Task: estimate the GGA-PBE result for V2CrSi3B3 (Cmcm).
Answer: magnetic moment 0.0 Bohr magnetons per atom

Q: What does HSE give for Li3N (#191)?
A: The magnetic moment is 0.0 Bohr magnetons per atom.

Task: estimate the r²SCAN result for Be2TiO4 (#18).
Answer: magnetic moment 0.0 Bohr magnetons per atom

Q: What does vdW-DF3-opt2 give for beta-MgCl2 (#164)?
A: The magnetic moment is 0.0 Bohr magnetons per atom.

Q: What does r²SCAN give for Mg2GaSi2N5 (#4)?
A: The magnetic moment is 0.0 Bohr magnetons per atom.

Task: estimate the GGA-PBE result for FeNiB2 (#26).
Answer: magnetic moment 0.0 Bohr magnetons per atom

Q: What does r2SCAN+rVV10 give for K5SbS4Cl2 (#38)?
A: The magnetic moment is 0.0 Bohr magnetons per atom.

Task: estimate the r2SCAN+U+rVV10 result for TlNiBrCl2 (#140).
Answer: magnetic moment 0.0 Bohr magnetons per atom

Q: What does r²SCAN give for LuRhF8 (Cccm)?
A: The magnetic moment is 0.0 Bohr magnetons per atom.

Q: What does r²SCAN give for KF7 (#217)?
A: The magnetic moment is 0.0 Bohr magnetons per atom.

Q: What does r²SCAN give for NaTlS2 (#141)?
A: The magnetic moment is 0.0 Bohr magnetons per atom.

Task: estimate the r2SCAN+rVV10 result for Ca4F7 (#71).
Answer: magnetic moment 0.0 Bohr magnetons per atom